Task: estimate the r2SCAN+U+rVV10 result for Cs2Tl2MnCl6 [C2/m].
Answer: unit cell volume 734.1 Å³ and number of atoms in the cell 22

Q: What does DFT-HSE06 give for TaVPd2 [P4mm]?
A: The unit cell volume is 60.79 Å³ and the number of atoms in the cell is 4.

Task: estimate the r2SCAN+D3(BJ) result for HfZr2S2Se2Te2 [Cm].
Answer: volume of the conventional unit cell (Z = 2) 484.3 Å³

Task: estimate the DFT-PBEsol result for Bi2MnTe4 [R-3m].
Answer: unit cell volume (hexagonal axes) 638.4 Å³ and number of formula units Z 3

Task: estimate the SCAN result for niobium metal [Im-3m].
Answer: volume of the unit cell 36.35 Å³ and number of atoms in the cell 2

Q: What does mBEEF give for Mg3BeO4 [P63mc]?
A: The cell volume (Z = 2) is 166.2 Å³.

Q: What does SevenNet-0 (machine-learned potential) give for UZn2Ge2 [I4/mmm]?
A: The unit-cell volume is 186.1 Å³ and the number of formula units Z is 2.

Task: estimate the SevenNet-0 (machine-learned potential) result for BFO [R3c] (remark: not the ground state).
Answer: cell volume (hexagonal axes, 30 atoms) 388.2 Å³

Task: estimate the DFT-r2SCAN result for Cu6GeWS8 [F-43m].
Answer: cell volume (Z = 4) 1209 Å³

Q: What does DFT-PBEsol give for NbNiSi [P63mc]?
A: The conventional cell volume (Z = 2) is 81.10 Å³ and the volume per atom is 13.52 Å³.

Task: estimate the r2SCANh result for Ag8Mg15AuGa7TiS32 [P1].
Answer: conventional cell volume 1418 Å³, number of atoms in the cell 64 and volume per atom 22.16 Å³

Task: estimate the PBE+U result for SrFe5O8 [P4/m].
Answer: cell volume 207.5 Å³ and number of atoms in the cell 14

Q: What does DFT (LDA) give for B11 TiAu [P4/nmm]?
A: The cell volume is 64.44 Å³, the number of atoms in the cell is 4 and the volume per atom is 16.11 Å³.

Task: estimate the DFT-HSE06 result for BaZnO2 [P3121].
Answer: unit-cell volume (12 atoms) 201.8 Å³ and volume per atom 16.82 Å³

Q: What does CHGNet 0.3.0 (machine-learned potential) give for Mg4PBr5 [P-62m]?
A: The cell volume is 287.1 Å³ and the number of formula units Z is 1.

Q: What does SevenNet-l3i5 (machine-learned potential) give for Tl2NiBr5 [I4mm] (remark: doubtful: it relaxed to a cell whose proportions differ from the given one's by over 8%)?
A: The unit cell volume (Z = 2) is 538.9 Å³ and the volume per atom is 33.68 Å³.

Q: What does DFT-PBEsol give for scandium aluminate [P63/mmc]?
A: The unit cell volume (Z = 2) is 111.0 Å³.

Q: What does MACE-MPA-0 (machine-learned potential) give for ZrTi2Al2 [P4/mbm]?
A: The volume of the conventional unit cell (Z = 2) is 176.3 Å³.

Q: What does DFT-r2SCAN give for TaIr8 [I4/mmm]?
A: The unit cell volume is 262.9 Å³ and the number of atoms in the cell is 18.

Q: What does SCAN give for SiSn [Pmma]?
A: The cell volume is 106.7 Å³, the number of formula units Z is 2 and the volume per atom is 26.67 Å³.

Q: What does PBE+D3(BJ) give for NaZnAs [P4/nmm]?
A: The volume of the conventional unit cell (Z = 2) is 117.3 Å³ and the volume per atom is 19.55 Å³.

Q: What does BLYP give for helvite (Be3Mn4Si3O12S)?
A: The volume of the conventional unit cell (Z = 2) is 586.5 Å³ and the volume per atom is 12.75 Å³.

Q: What does DFT-r2SCAN give for Y2TiAu3Al4 [P-4m2]?
A: The unit-cell volume (Z = 1) is 196.2 Å³ and the volume per atom is 19.62 Å³.

Q: What does DFT-r2SCAN give for InGa5PBi5 [P3m1]?
A: The unit cell volume is 371.8 Å³ and the number of atoms in the cell is 12.